Computed values

strontium scandium oxide (SrSc2O4) (space group Cmcm)
functional: r2SCAN shifted to the HSE06 gap
onset of direct absorption at 1 per μm: 5.15 eV
calculated onset above band gap: 0.69 eV
onset of direct absorption at 10 per μm: 5.88 eV
direct absorption at 589 nm: 0.00 per μm
efficiency of an ideal solar cell 0.5 μm thick by direct absorption: 0.0 %

MnF3 (space group P42/mnm)
functional: r2SCAN+U shifted to the HSE06 gap
onset of direct absorption at 1 per μm: 3.25 eV
calculated onset above band gap: 0.01 eV
onset of direct absorption at 10 per μm: 3.26 eV
direct absorption at 589 nm: 0.00 per μm
efficiency of an ideal solar cell 0.5 μm thick by direct absorption: 2.6 %